monoclinic potassium chromium oxide KCr₃O₈ in C2/m
functional: r²SCAN+rVV10
unit-cell volume: 342.0 Å³
number of atoms in the cell: 24
volume per atom: 14.25 Å³

monoclinic copper gold iodide CuAuI₄ in P2/c
functional: HSE06
unit cell volume (Z = 2): 488.4 Å³

Ga3PAs2 in P63mc
functional: PBEsol
unit cell volume (12 atoms): 261.2 Å³

CoRhAs2 in Pmn21
functional: HISS+SOC
unit cell volume (Z = 2): 112.1 Å³

HfMoV4 in F-43m
functional: HSE06
unit cell volume (24 atoms): 356.7 Å³

trigonal ZrSeS in P3m1
functional: r2SCAN
conventional cell volume: 76.35 Å³
number of atoms in the cell: 3

CsGeI3 in P4/mbm
functional: r2SCAN
unit-cell volume: 421.2 Å³
number of atoms in the cell: 10

monoclinic yttrium bismuth copper oxide YBi₂Cu₃O₆ in C2/m
functional: r2SCAN
cell volume: 397.0 Å³
number of atoms in the cell: 24

In2Ga2Al3Sb7 in R3m
functional: PET-MAD-S 1.6 (machine-learned potential)
unit cell volume (hexagonal axes): 1297 Å³
number of atoms in the cell: 42

tetragonal GaInLi₂Cs₄Cl₁₂ in I4/mmm
functional: PET-OMat-S (machine-learned potential)
volume of the unit cell: 1186 Å³
number of atoms in the cell: 40
volume per atom: 29.64 Å³

orthorhombic Sc-Zn-Ga-Al compound ScZnGaAl in Pmmm
functional: HSE06
cell volume (4 atoms): 67.47 Å³

cubic Ga₃BP₄ in P4̄3m
functional: PET-MAD-S 1.6 (machine-learned potential)
unit cell volume (Z = 1): 142.2 Å³
volume per atom: 17.77 Å³

monoclinic Ni-Al compound NiAl₅ in C2/m
functional: PBEsol
unit-cell volume (12 atoms): 175.7 Å³
volume per atom: 14.64 Å³

monoclinic C₁₄H₂₀CoSi₂ in P2₁
functional: r²SCAN+rVV10
unit cell volume (74 atoms): 694.9 Å³
volume per atom: 9.390 Å³

monoclinic Al₄In₄P₆SbAs in Cm
functional: PBEsol
conventional cell volume: 771.5 Å³
number of atoms in the cell: 32
volume per atom: 24.11 Å³

monoclinic MoZn₂SiN₄ in Pm
functional: r2SCAN
cell volume V (Z = 2): 167.8 Å³

rhombohedral potassium indium copper phosphide KIn₂Cu₃P₂ in R3̄m
functional: r²SCAN+rVV10
volume of the unit cell (hexagonal axes, 24 atoms): 471.3 Å³

tetragonal Pd-Au-Sn compound Pd₁₂AuSn₃ in P4/mmm
functional: PBEsol
cell volume V: 248.9 Å³
number of formula units Z: 1

orthorhombic Ta-Nb-Au-Ga compound Ta₂NbAu₆Ga₃ in Cmmm
functional: MACE-MPA-0 (machine-learned potential)
unit cell volume: 412.1 Å³
number of formula units Z: 2
volume per atom: 17.17 Å³

tetragonal Re₃Te₂Cl₅ in I4̄
functional: r²SCAN+rVV10
unit cell volume: 1040 Å³
number of formula units Z: 4

Cs2H2FBr3 in Fmm2
functional: optB88-vdW
unit cell volume: 940.9 Å³
number of atoms in the cell: 32

orthorhombic NiMgGeO₄ in Imma
functional: r2SCAN
cell volume: 278.9 Å³
number of atoms in the cell: 28

B-Ta₂O₅ in C2/c
functional: MACE-MPA-0 (machine-learned potential)
unit-cell volume (28 atoms): 346.3 Å³
volume per atom: 12.37 Å³

ReCl6 in P-31m
functional: BEEF-vdW
conventional cell volume (7 atoms): 199.8 Å³
volume per atom: 28.54 Å³